With r2SCAN meta-GGA, we obtain for Rb3EuV2O8 [P-3m1] a distance to the convex hull of 0.0 meV atom⁻¹, an E_coh per atom of 5.26 eV per atom and a density of 4.24 g/cc. With r2SCAN with HSE06 band edges, we obtain for a Lu_i center in AlLu3O6 [Cmc21, #36] an emission bandwidth at 300 K for hole capture by a center of charge +1 of 0.69 eV.